Simulation summary

MACE-MPA-0 (machine-learned potential) run on CaB2SiO6 (R-3), +2% biaxial strain in the (11-20) plane, other dimensions held finished: strain energy = 7.725 meV atom⁻¹, mean in-plane normal stress in the tension-positive convention = 6.096 GPa
EAM (force field) run on W-Mo compound W3Mo4 (Fmm2, no. 42), +1.6% uniaxial strain along [001] finished: strain energy = 4.413 meV atom⁻¹, longitudinal stress in uniaxial tension (+) or compression (−) = 5.617 GPa
r²SCAN+D3(BJ) run on Pt5SSe8Te (P3m1, no. 156), -1% biaxial strain in the (0001) plane finished: strain energy = 2.065 meV atom⁻¹, mean in-plane normal stress in the tension-positive convention = -1.717 GPa
PBEsol run on ZnCd2Se3 (P3m1), -3% uniaxial strain along [0001], other dimensions held finished: strain energy = 7.157 meV atom⁻¹, longitudinal stress in uniaxial tension (+) or compression (−) = -2.948 GPa
r²SCAN run on Pt-Cu-Al compound Pt5Cu2Al7 (Cmmm, no. 65), -0.8% biaxial strain in the (001) plane (remark: doubtful) finished: strain energy = 1.145 meV atom⁻¹
PET-OMAD-S (machine-learned potential) run on AlTe (aluminum telluride) (Fm-3m, no. 225), -0.75% uniaxial strain along [001] finished: strain energy = 0.350 meV atom⁻¹, longitudinal stress in uniaxial tension (+) or compression (−) = -0.684 GPa
MACE-MPA-0 (machine-learned potential) run on KLiNb2S6 (potassium lithium niobium sulfide) (R3, no. 146), +1% biaxial strain in the (10-10) plane finished: strain energy = 0.731 meV atom⁻¹, mean in-plane normal stress in the tension-positive convention = 0.448 GPa
r²SCAN run on InGa2AlAs4 (indium gallium aluminum arsenide) (Pmm2, no. 25), +1.6% biaxial strain in the (100) plane finished: strain energy = 5.619 meV atom⁻¹, mean in-plane normal stress in the tension-positive convention = 2.289 GPa
MACE-MPA-0 (machine-learned potential) run on AlB4Sb3As2 (R3m), +1.5% uniaxial strain along [11-20] finished: strain energy = 1.186 meV atom⁻¹, longitudinal stress in uniaxial tension (+) or compression (−) = 1.407 GPa
r²SCAN+D3(BJ) run on Ga2InSe2Te (P3m1, no. 156), -1% biaxial strain in the (0001) plane finished: strain energy = 1.912 meV atom⁻¹, mean in-plane normal stress in the tension-positive convention = -1.036 GPa
r²SCAN+D3(BJ) run on GaInS2Se (Cmc2_1, no. 36), -2.25% uniaxial strain along [010] finished: strain energy = 1.400 meV atom⁻¹, longitudinal stress in uniaxial tension (+) or compression (−) = -0.894 GPa
MACE-MPA-0 (machine-learned potential) run on L12 Pd3Ti (Pm-3m, no. 221), -1% biaxial strain in the (111) plane finished: strain energy = 3.784 meV atom⁻¹, mean in-plane normal stress in the tension-positive convention = -4.117 GPa
rigid-ion Morse (force field) run on Al2ZrO5 (aluminum zirconium oxide) (Cmcm, no. 63), +0.5% biaxial strain in the (001) plane finished: strain energy = 0.599 meV atom⁻¹, mean in-plane normal stress in the tension-positive convention = 1.705 GPa
SevenNet-l3i5 (machine-learned potential) run on YCuSnSe2S (Cc), -1.2% biaxial strain in the (100) plane finished: strain energy = 1.754 meV atom⁻¹, mean in-plane normal stress in the tension-positive convention = -0.987 GPa
SevenNet-l3i5 (machine-learned potential) run on LaN2OTa (Fmmm, no. 69), +1.5% uniaxial strain along [100] finished: strain energy = 2.645 meV atom⁻¹, longitudinal stress in uniaxial tension (+) or compression (−) = 4.216 GPa
PET-OMat-S (machine-learned potential) run on L10 PtFe (P4/mmm), +1.6% biaxial strain in the (001) plane (remark: not the ground state) finished: strain energy = 7.378 meV atom⁻¹, mean in-plane normal stress in the tension-positive convention = 5.403 GPa